[DFT (r2SCAN)] Hf3MoFe8 in R3m: unit cell volume (hexagonal axes) = 508.3 Å³, number of formula units Z = 3
[DFT (r2SCAN)] orthorhombic yttrium copper silicide (Y₂CuSi₃) in Imm2: unit cell volume = 223.7 Å³, number of atoms in the cell = 12
[r2SCAN+rVV10] monoclinic AlHTe in C2/m: unit cell volume = 250.8 Å³, number of atoms in the cell = 12
[hybrid DFT (HSE06)] arsenopyrite-type iridium dinitride: volume of the conventional unit cell (12 atoms) = 108.8 Å³, volume per atom = 9.065 Å³
[hybrid DFT (HSE06)] rhombohedral samarium thallium selenide (SmTlSe₂) in R3̄m: unit-cell volume (hexagonal axes) = 364.9 Å³, number of formula units Z = 3, volume per atom = 30.41 Å³
[PET-MAD-S 1.6 (machine-learned potential)] InBPSb in Pmm2: unit cell volume (Z = 1) = 85.18 Å³
[DFT (r2SCAN)] rhombohedral Sc₄RhAu₂Ag intermetallic in R3̄m: volume of the unit cell (hexagonal axes, Z = 3) = 450.8 Å³
[hybrid DFT (HSE06)] Cr2Ti3SiO10 in C2: cell volume V (Z = 2) = 375.7 Å³
[DFT-LDA] orthorhombic BiLiSCl₂ in Cmcm: unit-cell volume (Z = 4) = 411.0 Å³, volume per atom = 20.55 Å³
[DFT (r2SCAN)] tetragonal magnesium mercury zinc selenide (Mg₂Hg₂ZnSe₅) in I4̄m2: cell volume = 536.3 Å³, number of formula units Z = 2
[DFT (r2SCAN)] Tb4CoAg in F-43m: conventional cell volume = 2333 Å³, number of atoms in the cell = 96
[DFT (r2SCAN)] tetragonal Sc₄Ge₂O in I4/mmm: volume of the unit cell (14 atoms) = 253.7 Å³
[DFT (r2SCAN)] Ag2Au2Zn7 in C2/m: unit cell volume = 333.3 Å³, number of atoms in the cell = 22
[MACE-MPA-0 (machine-learned potential)] tetragonal Sc₄HfNi₅ intermetallic in P4/mmm: volume of the conventional unit cell (Z = 1) = 161.3 Å³
[DFT (PBEsol)] rhombohedral yttrium scandium aluminum nitride (YScAl₂N₄) in R3m: unit cell volume (hexagonal axes) = 252.2 Å³, number of atoms in the cell = 24
[DFT (r2SCAN)] cubic OsPb intermetallic in P2₁3: unit cell volume (8 atoms) = 152.7 Å³, volume per atom = 19.09 Å³